Calculated properties

When EuS (Fm-3m) is measured, the Debye temperature is 204 K (calorimetric, specific heat). We ran revPBE on rock-salt europium monosulfide and found that its longitudinal velocity of sound is 4.01 km s⁻¹, its transverse sound velocity is 2.48 km s⁻¹ and its T_D is 272 K.

In experiments on AlSb (F-43m), the longitudinal speed of sound is 4.91 km/s, the transverse speed of sound is 2.84 km/s and the Debye temperature is 292 K (referred to 0 K). When B3 aluminium antimonide is calculated with PBE+D3, the longitudinal velocity of sound is 4.70 km s⁻¹, the transverse sound velocity is 2.64 km s⁻¹ and the T_D is 282 K.